DFT results

[PET-OMat-S (machine-learned potential)] tetragonal cobalt disilicide (I4/mcm): unit-cell volume (12 atoms) = 146.2 Å³, volume per atom = 12.18 Å³
[r2SCAN] orthorhombic Nb-Mo compound Nb7Mo5 (Cmmm): unit-cell volume (Z = 2) = 405.6 Å³
[MACE-MPA-0 (machine-learned potential)] MoPt2-type VNi2: unit-cell volume = 69.40 Å³, number of formula units Z = 2, volume per atom = 11.57 Å³
[r2SCAN+U+rVV10] triclinic cesium thallium titanium bromide Cs2TlTiBr6 (P-1): unit-cell volume (10 atoms) = 363.8 Å³
[PBEsol] rhombohedral STO (R-3): unit-cell volume (hexagonal axes) = 389.9 Å³, number of atoms in the cell = 30
[rVV10] trigonal niobium titanium molybdenum selenide NbTiMoSe6 (P3m1): unit-cell volume (Z = 1) = 199.2 Å³
[r2SCAN+rVV10] SnI2Cl4 (Pca21): unit-cell volume (28 atoms) = 1007 Å³
[SevenNet-l3i5 (machine-learned potential)] triclinic ZnLuGaSeTe3 (P1): unit-cell volume (7 atoms) = 231.7 Å³